NiHf2O5 in C2/m by r2SCAN+U -> conventional cell volume (Z = 20) 1901 Å³, volume per atom 11.88 Å³
Al<sub>6</sub>P<sub>5</sub>As in P-4m2 by WC -> conventional cell volume 250.5 Å³, number of formula units Z 1, volume per atom 20.88 Å³